First-principles data

We ran r²SCAN on GaCu2TbSr2O7 (Ima2) (temperature: 600 K) and found that its frequency at 50% cumulative lattice thermal conductivity for 100 nm grains is 72 cm^-1 and its frequency at 90% cumulative lattice thermal conductivity for 100 nm grains is 485 cm^-1.

We ran r²SCAN+rVV10 on ordered Ba0.5Sr0.5Te (R-3m) (temperature: 600 K) and found that its frequency at 50% cumulative lattice thermal conductivity for 100 nm grains is 55 cm^-1 and its frequency at 90% cumulative lattice thermal conductivity for 100 nm grains is 90 cm^-1.

We ran r²SCAN on CaMgGeO4 (Pnma) (at 600 K) and found that its frequency at 50% cumulative lattice thermal conductivity for 100 nm grains is 83 cm^-1 and its frequency at 90% cumulative lattice thermal conductivity for 100 nm grains is 223 cm^-1.

When V2YGdO8 (I-4m2) (temperature: 600 K) is calculated with r²SCAN, the frequency at 50% cumulative lattice thermal conductivity for 100 nm grains is 75 cm^-1 and the frequency at 90% cumulative lattice thermal conductivity for 100 nm grains is 315 cm^-1.